Calculated properties

Zn6VO4(PO4)3 in P1 | DFT (r2SCAN) | NN P–O separation 1.51 angstrom | NN V–O separation 1.66 angstrom | NN Zn–O separation 1.90 angstrom
orthorhombic PbO, sodium replacing lead (NaPb) | the study of a defect (r2SCAN+rVV10, against HSE06's band edges, with one trapped carrier's self-interaction removed) | E_f(defect) at EF = (EV + EC)/2 for the most favorable chemical potentials 0.69 eV
PbI2 on phosphorene | r2SCAN+rVV10 with HSE06 band edges (remark: this method failed a lab check: barrier for holes) | VBM of phosphorene relative to PbI2 1.409 eV
Li3AlF6 in Pna21, interstitial Li, in the growth that favours it most | r2SCAN with HSE06 band edges (remark: further charges may be stable) | defect formation energy of the +1 charge state for EF at the valence band edge -6.38 eV | defect formation energy of the -1 charge state for EF at the valence band edge 13.75 eV
Y2O3 in P42/nmc, tetragonal | DFT (r2SCAN) | incompressibility 122 GPa [lab value: Y2O3 (Ia-3): bulk modulus 145 GPa]
ScIr2Al in P4/mmm, tetragonal | DFT (r2SCAN) | optical dielectric constant (real part, 633 nm) 6.1 | imaginary relative permittivity (2nk) at 633 nm 23
SrGe(PO4)2 in C2/c, monoclinic | DFT (r2SCAN) | average net Bader charge per Sr atom 1.72 e | average net Bader charge per Ge atom 2.70 e | average net Bader charge per P atom 3.89 e | average net Bader charge per O atom -1.53 e
Dy2OS2 in P21/c, Tm on Dy's site, site 4e at 0.08 0.14 0.32, in the growth that favours it most | r2SCAN with HSE06 band edges | formation energy (EF = Eg/2) 0.09 eV